DFT results

orthorhombic CsLiBeO2 (Pbcm, #57)
functional: r2SCAN+rVV10
volume of the unit cell (20 atoms): 314.2 Å³

τ-Zr2Ni21B6
functional: DFT (PBE)
cell volume: 1183 Å³
number of atoms in the cell: 116
volume per atom: 10.20 Å³

orthorhombic HfSnS4 (Cmmm, #65)
functional: DFT (PBE)
unit cell volume (12 atoms): 281.3 Å³
volume per atom: 23.44 Å³

MgTiF6 (Fm-3m)
functional: MS0
cell volume: 455.1 Å³
number of atoms in the cell: 32

rhombohedral Al7PAs6 (R3m, #160)
functional: r2SCAN meta-GGA
unit cell volume (hexagonal axes): 945.4 Å³
number of atoms in the cell: 42

monoclinic In3GaP2As2 (Cm, #8)
functional: DFT (PBEsol)
conventional cell volume: 405.0 Å³
number of atoms in the cell: 16

tetragonal Hf2Ru (P4/mmm, #123)
functional: SevenNet-l3i5 (machine-learned potential)
cell volume: 113.9 Å³
number of formula units Z: 2
volume per atom: 18.99 Å³

orthorhombic Nb2Ru4CuAl3 (Amm2, #38)
functional: DFT (PBEsol)
unit cell volume (20 atoms): 282.5 Å³

monoclinic In2Sn2IBr5 (Cm, #8)
functional: PET-MAD-S 1.6 (machine-learned potential)
volume of the unit cell: 748.1 Å³
number of atoms in the cell: 20
volume per atom: 37.40 Å³

monoclinic YSc3Al4O12 (Pm, #6)
functional: r2SCAN meta-GGA
unit cell volume (Z = 1): 190.6 Å³
volume per atom: 9.529 Å³

rhombohedral TiMoS3Se (R3m, #160)
functional: r2SCAN+rVV10
unit cell volume (hexagonal axes): 345.4 Å³
number of atoms in the cell: 18

H (P63/mmc)
functional: r2SCAN+rVV10
cell volume V (4 atoms): 52.68 Å³

rhombohedral Ga7PAs6 (R3, #146)
functional: GFN1-xTB (tight binding)
volume of the unit cell (hexagonal axes, 42 atoms): 1000 Å³
volume per atom: 23.82 Å³

Fe2Co (Fmmm)
functional: DFT (PBE)
volume of the unit cell (Z = 4): 137.9 Å³

monoclinic PtRhCo2 (P2/m, #10)
functional: MACE-MPA-0 (machine-learned potential)
unit cell volume (Z = 1): 54.99 Å³

monoclinic Ba2ZnNSb (P2_1/m, #11)
functional: WC
unit-cell volume: 279.3 Å³
number of formula units Z: 2
volume per atom: 27.93 Å³